| compound | space group | method | result |
|---|---|---|---|
| CaScO2 | R-3m | r²SCAN | cell volume (hexagonal axes) 145.6 Å³; number of formula units Z 3 |
| GaAl2BP4 | Pmm2 | r²SCAN | cell volume (Z = 1) 144.6 Å³ |
| Na2LiCrF6 | Fm-3m | r²SCAN+U | cell volume 452.8 Å³; number of atoms in the cell 40; volume per atom 11.32 Å³ |
| BaZn3Si | R3m | BEEF-vdW | cell volume (hexagonal axes) 363.7 Å³; number of formula units Z 3; volume per atom 24.24 Å³ |
| Cd2OTe | P3m1 | PET-OMat-S (machine-learned potential) | cell volume 101.9 Å³; number of atoms in the cell 4; volume per atom 25.48 Å³ |
| Ti2Mo2Hg | I4/mmm | LDA | cell volume 160.4 Å³; number of formula units Z 2 |
| δ-TiH2 | Fm-3m | PET-OMat (a learned potential that was trained on PBE), at its own relaxed structure and not DFT's | cell volume 86.88 Å³; number of atoms in the cell 12 |
| Cs2LiTbCl6 | Fm-3m | r²SCAN+rVV10 | cell volume (40 atoms) 1125 Å³; volume per atom 28.13 Å³ |
| Cs2MoBr4 | P4/mmm | r²SCAN+rVV10 | cell volume 502.6 Å³; number of atoms in the cell 14 |
| Sc4Pd3Al | P4/mmm | r²SCAN | cell volume (Z = 1) 146.3 Å³ |
| Ca3SnF2 | Cmcm | HSE06 | cell volume 554.7 Å³; number of atoms in the cell 24; volume per atom 23.11 Å³ |
| Cs2TlCl5 | I4mm | LDA | cell volume (16 atoms) 512.5 Å³ |
| TiV5C4 | C2/m | r²SCAN | cell volume 210.0 Å³; number of atoms in the cell 20 |
| Bi2Mg8Te5 | C2 | r²SCAN+rVV10 | cell volume 982.8 Å³; number of atoms in the cell 30 |
| NiAgAu2In2 | P3m1 | PBEsol | cell volume 103.6 Å³; number of formula units Z 1 |
| ZrCoCuZn | F-43m | HSE06 | cell volume (Z = 4) 240.2 Å³ |
| YBiCr2O8 | F222 | r²SCAN+U | cell volume 655.7 Å³; number of formula units Z 4 |
| CdAl2GeN4 | Pmn21 | r²SCAN | cell volume (16 atoms) 187.0 Å³ |
| RbZnH2 | P4/mbm | r²SCAN+rVV10 | cell volume (16 atoms) 350.1 Å³ |
| TiCoNi2 | Amm2 | r²SCAN | cell volume 366.1 Å³; number of atoms in the cell 32 |
| Sr2MgCd3Sb2Bi2 | Cm | PBEsol | cell volume (20 atoms) 609.3 Å³; volume per atom 30.46 Å³ |
| rock-salt rubidium iodide | - | PBE | cell volume (Z = 4) 420.5 Å³ |
| NiCoO2 | R-3m | r²SCAN+U | cell volume (hexagonal axes, 12 atoms) 112.8 Å³; volume per atom 9.400 Å³ |
| YPSe3 | P21/c | r²SCAN+rVV10 | cell volume 494.4 Å³; number of formula units Z 4; volume per atom 24.72 Å³ |
| Hf4PtCu | P4/mmm | SevenNet-0 (machine-learned potential) | cell volume (Z = 1) 116.1 Å³ |
| InBPSb | Pmm2 | HSE06 | cell volume 171.2 Å³; number of formula units Z 2 |
| hexagonal Ta5Si3 | P63/mcm | r²SCAN | cell volume 255.6 Å³; number of atoms in the cell 16 |
| Nb4VSn2Si | I4/mcm | r²SCAN | cell volume (Z = 4) 563.8 Å³ |
| caesium hexafluoroplatinate(IV) | Fm-3m | PBEsol | cell volume (36 atoms) 721.9 Å³ |
| Cd2CoHgTe4 | Pmm2 | r²SCAN | cell volume 263.1 Å³; number of atoms in the cell 8 |
| Ca2Al(SO4)2ClF2·4H2O | I4/m | r²SCAN | cell volume 621.0 Å³; number of formula units Z 2; volume per atom 11.09 Å³ |
| Bi2Ti3O9 | Ima2 | r²SCAN+rVV10 | cell volume (Z = 4) 701.1 Å³; volume per atom 12.52 Å³ |